Within r²SCAN, Y2AlGe3 (Pnma, no. 62) is found to have a volume of the unit cell (24 atoms) of 506.6 Å³ and a volume per atom of 21.11 Å³.

Within r2SCAN+rVV10, CdSnTe2 (P-6m2, no. 187) is found to have a volume of the unit cell of 322.8 Å³ and a number of atoms in the cell of 8.

Within r2SCAN+SOC, Co2RhNi3Mg6 (Immm) is found to have a volume of the unit cell of 329.4 Å³ and a number of atoms in the cell of 24.

Rb2PdH4 (P42/mnm, no. 136) was studied in SevenNet-l3i5 (machine-learned potential), where its volume of the unit cell (14 atoms) equals 303.6 Å³.